Crystal	Symmetry	System	Method	Remark	Result
InCdRh2	P4/mmm	-	r2SCAN+SOC	-	volume 16.3 Å³ per atom
Pd5Mg2As	Pbam	-	r²SCAN	-	mean Bader basin volume (Mg) 5.3 Å³; mean Bader basin volume (Pd) 18.9 Å³; mean Bader basin volume (As) 15.9 Å³
InMnKBr4	P21/m	-	r2SCAN+U+rVV10	-	electron mass (at 3° from the normal to the ab plane) 0.77 m_e; electron mass (at 3° from a) 1.1 m_e; electron mass (along b) 1.2 m_e
α-quartz GeO2	P3121	Al on Ge's site next to N on O's site	HSE	-	binding energy (positive if they attract) (Fermi level at mid-gap) -0.12 eV; binding energy (positive if they attract) (Fermi level at the conduction band's bottom) -1.23 eV; binding energy (positive if they attract) (between neutral defects) 1.16 eV
ScNiCsS3	P21/m	-	r2SCAN+rVV10	-	field gradient Vzz (Cs) -10.1 ×10²¹ V/m²; field gradient's asymmetry (Cs) 0.57; quadrupole coupling size (Cs) 0.839 MHz; highest NQR line (Cs) 0.174 MHz; field gradient Vzz (Ni) 2.35 ×10²¹ V/m²; field gradient's asymmetry (Ni) 0.72
VTaSnS6	P-31c	-	rev-vdW-DF2	-	net magnetic moment 0.11 μB per atom
TiMnRhGe	F-43m	-	r²SCAN	without LO-TO splitting	highest zone-center phonon frequency 266 cm⁻¹
Sn2Ir3Mg2	R-3m	-	r²SCAN	-	bulk modulus 142 GPa
Ti4Sn3SrO12	Amm2	pressure: 12 GPa	r²SCAN	-	volume 11.6 Å³ per atom
TlAcOBr2	P4/nmm	-	r2SCAN+rVV10	-	volume 31.3 Å³ per atom
NaRu3O8	P-3m1	-	r²SCAN	-	formation energy -1.04 eV per atom
Ti8Ga4C3N	P-3m1	-	r²SCAN	-	states at the Fermi level per eV per atom of its element (Ti 3d) 0.60; states at the Fermi level per eV per atom of its element (Ga 4s) 0.020; states at the Fermi level per eV per atom of its element (Ga 4p) 0.12; states at the Fermi level per eV per atom of its element (C 2p) 0.023; states at the Fermi level per eV per atom of its element (N 2p) 0.016